Calculated properties

Crystal  Space group  Method  Result
orthorhombic Nb<sub>3</sub>WO<sub>8</sub>  Cmmm, no. 65  PET-OMat-S (machine-learned potential)  volume of the unit cell 297.1 Å³; number of formula units Z 2; volume per atom 12.38 Å³
rhombohedral Mn<sub>2</sub>Fe<sub>3</sub>Co<sub>3</sub>  R-3m, no. 166  MEAM (force field)  volume of the unit cell (hexagonal axes, Z = 3) 279.7 Å³
tetragonal Au<sub>2</sub>Cu<sub>2</sub>SnSb  I4mm, no. 107  PET-MAD-S 1.6 (machine-learned potential)  unit cell volume 222.3 Å³; number of atoms in the cell 12
LuFeSi  P4/nmm  PBEsol  cell volume (Z = 2) 96.97 Å³
tetragonal Sc<sub>2</sub>W  P4/nmm, no. 129  r2SCAN  volume of the unit cell (Z = 14) 919.8 Å³
dhcp Mg  P63/mmc  CHGNet 0.3.0 (machine-learned potential)  volume of the conventional unit cell 91.72 Å³; number of atoms in the cell 4
Sn4W4O17  P1  r2SCAN+U  conventional cell volume 336.5 Å³; number of atoms in the cell 25
rhombohedral Ba<sub>3</sub>MoO<sub>6</sub>  R-3, no. 148  PBEsol  cell volume V (hexagonal axes) 1076 Å³; number of atoms in the cell 60